Ga₃Ag₈Gd₂Sr in C2/m, no. 12; PBE+U; volume of the unit cell: 595.3 Å³; number of atoms in the cell: 28; volume per atom: 21.26 Å³
Cu4In3Bi in Pmm2; DFT (PBEsol); unit-cell volume: 150.3 Å³; number of atoms in the cell: 8
Mg3V5O8 in C222; r²SCAN+U; cell volume: 314.6 Å³; number of formula units Z: 2
SnLiSbSe₃ in P2₁/c, no. 14; r²SCAN+rVV10; unit cell volume: 604.8 Å³; number of formula units Z: 4
Al₂Sr₃As₄ in C2/c, no. 15; r²SCAN+rVV10; volume of the unit cell (36 atoms): 958.3 Å³
Ni₃Fr₂S₄ in Fmmm, no. 69; r²SCAN+rVV10; unit cell volume (Z = 4): 886.3 Å³; volume per atom: 24.62 Å³
Rh₆ZrGe₃P in P6̄m2, no. 187; DFT (r2SCAN); cell volume (11 atoms): 161.8 Å³
β-Ge3N4 in P63/m; DFT (r2SCAN); cell volume (Z = 2): 173.1 Å³
LiVO3 in R-3; DFT (PBEsol); unit cell volume (hexagonal axes, Z = 6): 288.3 Å³
W₃Nb₅ in Cmmm, no. 65; rVV10; unit cell volume (16 atoms): 281.9 Å³; volume per atom: 17.62 Å³
Ga₆PAs₅ in C222, no. 21; PET-OMAD-S (machine-learned potential); cell volume (Z = 2): 533.9 Å³
ZnRhCa₂O₆ in C2/m, no. 12; DFT (PBEsol); cell volume V (20 atoms): 228.4 Å³
Pd₂BaGe in R3̄m, no. 166; DFT (PBEsol); unit cell volume (hexagonal axes, 12 atoms): 272.8 Å³; volume per atom: 22.73 Å³
C₂H₇ClN₄O₄S in P1̄, no. 2; rVV10; volume of the conventional unit cell: 395.8 Å³; number of atoms in the cell: 38
SnCu₃ in P6₃/mmc, no. 194; r²SCAN+rVV10; unit cell volume: 110.7 Å³; number of atoms in the cell: 8
TiWMoRuO₈ in Pm, no. 6; AM05; unit cell volume: 129.3 Å³; number of formula units Z: 1; volume per atom: 10.77 Å³
Ti₃Pb₂O₈ in C2/m, no. 12; hybrid DFT (HSE06); conventional cell volume (26 atoms): 368.9 Å³; volume per atom: 14.19 Å³
Al₃InN₃As in Pm, no. 6; DFT (PBEsol); unit cell volume (8 atoms): 112.4 Å³
SnCGeSi₅ in Pmm2, no. 25; GFN1-xTB (tight binding); unit-cell volume: 162.2 Å³; number of formula units Z: 1; volume per atom: 20.27 Å³
V₃WO₈ in Pmmm, no. 47; PET-OMat-S (machine-learned potential) (remark: doubtful: it relaxed to a cell whose proportions differ from the given one's by over 8%); unit cell volume: 131.2 Å³; number of atoms in the cell: 12; volume per atom: 10.93 Å³
CuGeNS in R3m; PET-MAD-S 1.6 (machine-learned potential); unit cell volume (hexagonal axes, 12 atoms): 241.8 Å³; volume per atom: 20.15 Å³
LuTeF in R3̄m, no. 166; SevenNet-l3i5 (machine-learned potential); unit cell volume (hexagonal axes, Z = 6): 423.8 Å³; volume per atom: 23.54 Å³
AgTi in P4/mmm, no. 123; SG4; unit-cell volume (Z = 1): 32.60 Å³
YInO₃ in P3m1, no. 156; DFT (PBEsol); cell volume (5 atoms): 63.92 Å³
AuTi₆Te₂ in P6̄2m, no. 189; AM05; unit cell volume: 160.4 Å³; number of formula units Z: 1
MnO2 in Pnnm; r²SCAN+U; volume of the unit cell (Z = 6): 184.3 Å³; volume per atom: 10.24 Å³
delta1-MoN; DFT (r2SCAN); volume of the conventional unit cell: 20.14 Å³; number of formula units Z: 1
TiRh3 in Pm-3m; BLYP; cell volume V: 59.75 Å³; number of formula units Z: 1
SnZr₂Pb₃O₉ in P4mm, no. 99; DFT (PBEsol); unit cell volume: 212.9 Å³; number of atoms in the cell: 15
AgLi₂F₆ in P2₁/c, no. 14; DFT (r2SCAN); unit-cell volume: 207.9 Å³; number of atoms in the cell: 18; volume per atom: 11.55 Å³
NiAs-type TiSb; DFT (r2SCAN); volume of the unit cell (Z = 2): 88.20 Å³; volume per atom: 22.05 Å³
Rb₂Se₂O₅ in C222₁, no. 20; HSE06+D3; unit-cell volume: 648.7 Å³; number of formula units Z: 4